compound	space group	functional	remark	formation energy [eV/atom]
PtSi2	C2/m	r2SCAN	-	-0.33
HfZrPdZn	#99	r2SCAN+SOC	-	-0.43
SrPt3Al2	#191	r2SCAN	-	-1.11
Y3RhAl3Ge2	P-62m	r2SCAN	-	-0.96
Co2GaGe2	P-3m1	PBEsol	-	-0.28
Nb2VIr	Ama2	r2SCAN+SOC	-	-0.47
CaTi2Ir2	#139	HSE06	-	-0.79
LaMnFeSi2	#129	r2SCAN	-	-0.56
Zr6RuPt	I4/mmm	r2SCAN	-	-0.41
CaRhSi3	#107	optB88-vdW	doubtful: it includes the strain energy of another functional's geometry	-0.59
MgTaPd6	P4/mmm	r2SCAN	-	-0.56
ScZr4Ge3	#140	r2SCAN	-	-0.81